Zr(0001) [P6_3/mmc] on YPtSb(100) [F-43m] / r2SCAN+rVV10 (remark: this method failed a lab check: work of separation) / separation work: 2.51 J m-2
Fm-3m HfN(100) on Pnnm NiSb2(101) / r2SCAN+rVV10 / separation work: 1.82 J m-2 / smallest cross-interface atomic separation: 2.84 angstrom / work function difference (HfN minus NiSb2): -2.57 eV
CaO(100) [Fm-3m] on CaMg2Bi2(0001) [P-3m1] / r2SCAN+rVV10 / separation work: 0.813 J m-2 / smallest cross-interface atomic separation: 2.02 angstrom / interface dipole potential: -1.50 eV
CsF(100) [Fm-3m] on K2UO4(001) [I4/mmm] / r2SCAN+rVV10 / separation work: 0.538 J m-2 / smallest cross-interface atomic separation: 2.65 angstrom / interface dipole potential: -0.346 eV
SiTe2(10-10) [P-3m1] on LiH(100) [Fm-3m] / r2SCAN+rVV10 (remark: this method failed a lab check: work of separation) / separation work: 0.155 J m-2
AlAs(110) [F-43m] on PbSe(100) [Fm-3m] / r2SCAN+rVV10 / separation work: 0.48 J m-2 / smallest cross-interface atomic separation: 2.42 angstrom / interface dipole potential: 1.14 eV
R-3m Ca2AsI(10-14) on P63/mmc BaAgSb(11-20) / r2SCAN+rVV10 / separation work: 0.76 J m-2 / smallest cross-interface atomic separation: 2.58 angstrom / interface dipole potential: -0.16 eV
Pnma HfSi(001) on P-1 CaGe2O5(100) / r2SCAN+rVV10 (remark: this method failed a lab check: work of separation) / separation work: 2.54 J m-2
MgAs4(100) [P4_12_12] on Sr3Ti2O7(001) [I4/mmm], lattice match 2 / r2SCAN+rVV10 / separation work: 0.512 J m-2 / smallest cross-interface atomic separation: 1.90 angstrom / interface dipole potential: 1.39 eV
Co(111) [Fm-3m] on BaF2(111) [Fm-3m] / r2SCAN+rVV10 (remark: this method failed a lab check: work of separation) / separation work: 0.64 J m-2
AlN(10-10) [P6_3mc] on CsAgO(100) [I4/m], lattice match 2 / r2SCAN+rVV10 / separation work: 1.08 J m-2 / smallest cross-interface atomic separation: 1.73 angstrom / interface dipole potential: 1.75 eV
TlAgTe(100) [Pnma] on MgSc2S4(100) [Fd-3m] / r2SCAN+rVV10 / separation work: 0.81 J m-2 / smallest cross-interface atomic separation: 2.59 angstrom / interface dipole potential: -1.61 eV
TeO2(100) [P4_12_12] on MoSe2(0001) [P6_3/mmc], lattice match 2 / r2SCAN+rVV10 / separation work: 0.223 J m-2 / smallest cross-interface atomic separation: 3.39 angstrom / interface dipole potential: -0.0430 eV
Pt(111) on TiSi2(010) (C54 structure) / r2SCAN+rVV10 (remark: this method failed its lab check) / ideal work of separation (W_sep): 4.29 J m-2 / contact angle θ: 0 degrees
BeTe(100) [F-43m] on BaO2(001) [I4/mmm] / r2SCAN+rVV10 / separation work: 1.29 J m-2 / smallest cross-interface atomic separation: 1.41 angstrom / interface dipole potential: 2.19 eV
NiSi(011)–Bi(0001) interface / r2SCAN+rVV10 / ideal work of separation (W_sep): 1.03 J m-2 / contact angle θ: 0 degrees / vertical distance across the interface: 2.08 angstrom
Fm-3m Au(111) on Cmc21 MoP2(021) / r2SCAN+rVV10 / separation work: 2.10 J m-2 / smallest cross-interface atomic separation: 2.31 angstrom / work function difference (Au minus MoP2): 0.497 eV
CaO(100) [Fm-3m] on ScAlN2(010) [Pmc2_1] [wurtzite (10-10)] / r2SCAN+rVV10 / separation work: 1.35 J m-2 / smallest cross-interface atomic separation: 2.19 angstrom / interface dipole potential: -0.93 eV
Co2MnSi(110) [Fm-3m] on KH(110) [Fm-3m], lattice match 4 / r2SCAN+rVV10 (remark: this method failed a lab check: work of separation) / separation work: 1.05 J m-2
ScSi(010) [Cmcm] on AlInAs2(100) [P-4m2] [zincblende (110)] / r2SCAN+rVV10 (remark: this method failed a lab check: work of separation) / separation work: 1.41 J m-2
Tl2BeF4(001) [Pnma] on LaTaO4(100) [P2_1/c] / r2SCAN+rVV10 / separation work: 0.66 J m-2 / smallest cross-interface atomic separation: 2.52 angstrom / interface dipole potential: -0.31 eV
Ba2ZnBi2(010) [Ibam] on Ag2BaSnSe4(001) [I222] / r2SCAN+rVV10 / separation work: 0.573 J m-2 / smallest cross-interface atomic separation: 3.06 angstrom / interface dipole potential: -1.48 eV
Cu2GeTe3(010) [Imm2] on ScAlO3(001) [Pnma] / r2SCAN+rVV10 (remark: this method failed a lab check: work of separation) / separation work: 0.49 J m-2
TiSi(210) [Pnma] on HfO2(100) [Pca2_1] / r2SCAN+rVV10 (remark: this method failed a lab check: work of separation) / separation work: 1.83 J m-2